BaSr3S4 (Cmmm) (for T = 600 K) was studied in r²SCAN+rVV10, where its κL along a in a single 100 nm grain equals 2.1 W/(m K), its κL ∥ b (within one 100 nm grain) equals 1.9 W/(m K) and its lattice thermal conductivity along the c axis within a single 100 nm grain equals 2.4 W/(m K).